{"formula": "YRhInAl4", "sg": "P4/mmm", "xc": "GGA-PBEsol", "bulk modulus K [GPa]": 98}
{"formula": "Ca2CrZrO6", "sg": "P2_1/c", "xc": "r²SCAN+U", "bulk modulus K [GPa]": 179}
{"formula": "selenium monosulfide", "sg": "C2", "xc": "r²SCAN+rVV10", "bulk modulus K [GPa]": 13}
{"formula": "Zr2Au3", "sg": "P4/nmm", "xc": "r²SCAN", "bulk modulus K [GPa]": 151}
{"formula": "InTlH6", "sg": "Fm-3m", "xc": "GGA-PBEsol", "bulk modulus K [GPa]": 45}
{"formula": "LaGeSi", "sg": "I-4m2", "xc": "r²SCAN", "bulk modulus K [GPa]": 73}
{"formula": "Cr4GeSe8", "sg": "R-3m", "xc": "r²SCAN", "bulk modulus K [GPa]": 44}
{"formula": "palladium silicide", "sg": "Fm-3m", "xc": "GGA-PBEsol", "bulk modulus K [GPa]": 182}